Q: What does DFT-PBE give for Ta (Fm-3m)?
A: The unit cell volume is 75.07 Å³ and the number of atoms in the cell is 4.

Q: What does DFT-PBEsol give for Zr$_{4}$AuGa intermetallic (P4/mcc)?
A: The unit cell volume (12 atoms) is 241.6 Å³.

Q: What does DFT-r2SCAN give for Ti$_{2}$SiN$_{4}$ (Pm)?
A: The unit cell volume (Z = 8) is 617.1 Å³.

Task: estimate the DFT-HSE06 result for PbSbNO$_{2}$ (Ima2).
Answer: conventional cell volume 266.2 Å³ and number of atoms in the cell 20